DFT results

1. BaPbHgO2Br2 [Cm]: DFT (PBEsol) lowest optical phonon at the zone centre (negative if imaginary) 49.02 cm⁻¹, mean electronic relative permittivity 4.940, long-wavelength refractive index (mean over directions) 2.223
2. ordered CdSe0.4Te0.6 [Imm2]: PBEsol+D3(BJ) calculated smallest direct gap 0.462 eV